Computed values

r2SCAN+rVV10 predicts that Na4CP2O7·2H2O [P-4] has a shear modulus μ of 21.9 GPa, a Young's modulus of 56.0 GPa, a Poisson coefficient of 0.28, a mass per unit volume of 2.34 g/cc, a bulk modulus of elasticity of 41.6 GPa and an AU of 0.33.